DFT results

With r2SCAN+rVV10, we obtain for Nb(100) (Im$\bar{3}$m) on top of NbP(001) (I4$_{1}$md) a shortest nearest-neighbor distance across the interface of 2.67 Å.
With r2SCAN+rVV10, we obtain for HfW$_{2}$(100) (Fd$\bar{3}$m) on top of Ba$_{4}$Sb$_{2}$O(001) (I4/mmm) a shortest nearest-neighbor distance across the interface of 2.89 Å and an interface dipole potential step ΔV of 1.34 eV.
Calculations on YCu$_{5}$(11$\bar{2}$1) (P6/mmm) on top of RbTbSe$_{2}$(10$\bar{1}$4) (R$\bar{3}$m) with r2SCAN+rVV10 yield a shortest nearest-neighbor distance across the interface of 2.47 Å and an interface dipole potential step ΔV of 1.24 eV.
Calculations on Mo(110) (Im$\bar{3}$m) on top of MgF$_{2}$(100) (P4$_{2}$/mnm) with r2SCAN+rVV10 yield a shortest nearest-neighbor distance across the interface of 2.25 Å and an interface dipole potential step ΔV of -0.104 eV.